SnBiPd2 (P-6m2) by GGA-PBE -> cell volume 87.94 Å³, number of atoms in the cell 4, volume per atom 21.98 Å³